Computed values

| compound | space group | theory | minimum distance from Pt to its nearest neighbors [Å] | longest center-to-vertex distance in the Pt coordination polyhedron [Å] |
|---|---|---|---|---|
| platinum silicide (Pt3Si) | C2/m, #12 | DFT-r2SCAN | 2.341 | 3.144 |